Computed values

Task: estimate the r2SCAN result for In3GaP4 (P-43m).
Answer: hole Fröhlich coupling constant 0.30 and Frohlich parameter (electron) 0.13

Q: What does r2SCAN+rVV10 give for Cs2KInSb2 (No. 72)?
A: The heat of formation is -0.64 eV/atom.